Computed values

crystal & space group & functional & result \\
\hline
LiPd & P$\bar{6}$m2 & CHGNet 0.3.0 (machine-learned potential) & unit-cell volume (2 atoms) 28.04 Å³; volume per atom 14.02 Å³ \\
YNiSi$_{3}$ & Cmmm & r2SCANh & unit-cell volume (Z = 4) 322.8 Å³ \\
ZrSeS & P3m1 & r2SCAN meta-GGA & unit cell volume (3 atoms) 76.23 Å³ \\
Rb$_{2}$CdSn & Cmcm & optB88-vdW & volume of the conventional unit cell (16 atoms) 638.3 Å³; volume per atom 39.89 Å³ \\
NaTlOsBr6 & P-31c & r2SCAN+rVV10 & volume of the conventional unit cell 569.0 Å³; number of formula units Z 2 \\
CrB-type calcium monosilicide & - & GGA-PBEsol & unit-cell volume (Z = 4) 184.1 Å³ \\
LiMnCrCl$_{6}$ & R3 & r2SCAN meta-GGA & cell volume (hexagonal axes, 27 atoms) 578.9 Å³; volume per atom 21.44 Å³ \\
MnNi$_{2}$Zn & Fm$\bar{3}$m & GGA-PBEsol & conventional cell volume (Z = 4) 184.0 Å³; volume per atom 11.50 Å³ \\
AgIn & P$\bar{6}$m2 & GGA-PBEsol & unit cell volume (Z = 1) 39.74 Å³ \\
Na$_{2}$SrV$_{4}$O$_{12}$ & P4/nbm & GGA-PBEsol & volume of the conventional unit cell (Z = 2) 556.0 Å³ \\
Mg2Y3Al & P-3m1 & WC & unit-cell volume 150.9 Å³; number of atoms in the cell 6 \\
CsAlTiO4 & C2/m & GGA-PBEsol & conventional cell volume 514.4 Å³; number of formula units Z 4 \\
bismuth bromide (BiBr$_{3}$) & P2$_{1}$/c & HSE06+D3 & conventional cell volume 480.3 Å³; number of atoms in the cell 16 \\
ThNi$_{2}$Al & Pmma & r2SCAN meta-GGA & volume of the conventional unit cell (Z = 2) 139.0 Å³; volume per atom 17.37 Å³ \\
alamosite (lead metasilicate) & - & BEEF-vdW & cell volume V (60 atoms) 951.0 Å³; volume per atom 15.85 Å³ \\
chrome carbide (Cr$_{3}$C$_{2}$) & Pnma & GGA-PBE & unit-cell volume 175.0 Å³; number of atoms in the cell 20 \\
Zn$_{2}$CdSnO$_{4}$ & Imm2 & GGA-PBEsol & conventional cell volume 254.6 Å³; number of formula units Z 2 \\
Li$_{2}$IrTlH$_{6}$ & R3m & r2SCAN meta-GGA & cell volume V (hexagonal axes, 30 atoms) 317.1 Å³ \\
Al$_{2}$In$_{3}$P$_{4}$Sb & R3m & r2SCAN+SOC & unit cell volume (hexagonal axes) 755.5 Å³; number of atoms in the cell 30; volume per atom 25.18 Å³ \\
InGaAl2S6 & Cm & MACE-MPA-0 (machine-learned potential) & volume of the unit cell (20 atoms) 504.4 Å³ \\
IrNi & I41/amd & SevenNet-0 (machine-learned potential) & unit cell volume 101.5 Å³; number of atoms in the cell 8; volume per atom 12.69 Å³ \\
vanadium aluminum carbide MAX phase & - & TM & cell volume (8 atoms) 94.39 Å³; volume per atom 11.80 Å³ \\
perovskite BaZrS3 & Pnma & r2SCAN+rVV10 & volume of the unit cell 497.2 Å³; number of formula units Z 4; volume per atom 24.86 Å³ \\
La$_{3}$NiN$_{3}$ & P4/mmm & MACE-MPA-0 (machine-learned potential) & unit cell volume 122.8 Å³; number of formula units Z 1; volume per atom 17.54 Å³ \\
TiTa2CO2 & Amm2 & r2SCAN meta-GGA & unit cell volume (12 atoms) 136.8 Å³ \\
Al4P3Sb & Amm2 & PET-OMAD-S (machine-learned potential) & unit cell volume 358.1 Å³; number of atoms in the cell 16; volume per atom 22.38 Å³ \\
EuAl2GaSi & I4mm & LDA+U & conventional cell volume 188.9 Å³; number of atoms in the cell 10; volume per atom 18.89 Å³ \\
MgCd$_{2}$Zn$_{2}$O$_{5}$ & C2 & r2SCAN meta-GGA & unit cell volume 270.6 Å³; number of formula units Z 2 \\
rock salt sodium fluoride & - & GGA-PBEsol & volume of the conventional unit cell 99.12 Å³; number of formula units Z 4 \\
Ba$_{4}$Cl$_{3}$F$_{5}$ & Pm & GGA-PBEsol & conventional cell volume (Z = 1) 276.3 Å³ \\
CaAg$_{2}$Ge$_{2}$ & I4/mmm & r2SCAN meta-GGA & unit-cell volume (Z = 2) 203.6 Å³ \\
cubic zinc sulphide & - & DFT-LDA & volume of the conventional unit cell (8 atoms) 151.6 Å³ \\